Simulation summary

formula	space group	functional	imaginary part of the dielectric constant due to interband transitions at 3 eV	imaginary part of the dielectric constant due to interband transitions at 5 eV
Zn7La2Ge	P-4m2	r2SCAN	11	8.1